First-principles data

When Rh7Nb3 (C2/m) is calculated with phonons alone in r2SCAN, at 300 K, the mean free path of electrons at 300 K in r2SCAN, with any correction for spin-orbit coupling is 5.5 nm and the phonon-limited resistivity at 300 K in r2SCAN, with any correction for spin-orbit coupling is 28.77 μΩ cm.